When Li3LaBi2 (space group P-3m1) is calculated with DFT-r2SCAN, the volume of the unit cell is 147.5 Å³ and the number of formula units Z is 1.

When InN (space group P63/mmc) is calculated with DFT (LDA), the volume of the unit cell is 51.35 Å³ and the number of formula units Z is 2.

We ran DFT-r2SCAN on Y2O (space group Fddd) and found that its volume of the unit cell is 483.6 Å³ and its number of atoms in the cell is 24.

When PdO2 (space group No. 164) is calculated with LDA+U, the volume of the unit cell (3 atoms) is 31.63 Å³.

When Be2Si4C5 (space group No. 137) is calculated with DFT-r2SCAN, the volume of the unit cell (Z = 2) is 206.1 Å³.

We ran r2SCAN+U on Sr2MnZrO6 (space group No. 225) and found that its volume of the unit cell is 496.4 Å³, its number of formula units Z is 4 and its volume per atom is 12.41 Å³.

We ran SevenNet-l3i5 (machine-learned potential) on BeHgZn2S4 (space group No. 160) and found that its volume of the unit cell (hexagonal axes, 24 atoms) is 486.4 Å³.

We ran DFT-r2SCAN on Pa3HfCo4Sn4 (space group No. 215) and found that its volume of the unit cell is 247.0 Å³, its number of formula units Z is 1 and its volume per atom is 20.58 Å³.

We ran PET-OMat-S (machine-learned potential) on TiRhAs (space group No. 189) and found that its volume of the unit cell is 137.7 Å³ and its number of formula units Z is 3.

When Ti4PbSiC2 (space group P-6m2) is calculated with DFT-HSE06, the volume of the unit cell is 111.7 Å³ and the number of atoms in the cell is 8.

We ran SevenNet-0 (machine-learned potential) on CuAuSn6 (space group R-3) and found that its volume of the unit cell (hexagonal axes) is 601.0 Å³, its number of atoms in the cell is 24 and its volume per atom is 25.04 Å³.

When Zr3NbTi4Si8 (space group No. 25) is calculated with revPBE, the volume of the unit cell (Z = 1) is 262.6 Å³ and the volume per atom is 16.42 Å³.